First-principles data

formula & symmetry & case & method & result \\
\hline
LiLuNiPb & F4̄3m & - & PBEsol+DMFT & largest persistent d-electron local moment in the paramagnet 0.025 Bohr magnetons; maximum equal-time d-shell moment 0.974 Bohr magnetons \\
ordered W₀.₅Mo₀.₅Ge₂ & - & (110) film, thickness ~9 Å, Ta replacing the outermost Mo atoms & PBEsol+DMFT & largest persistent d-electron local moment in the paramagnet 0.111 Bohr magnetons; maximum equal-time d-shell moment 1.745 Bohr magnetons; mass enhancement factor 1.021 \\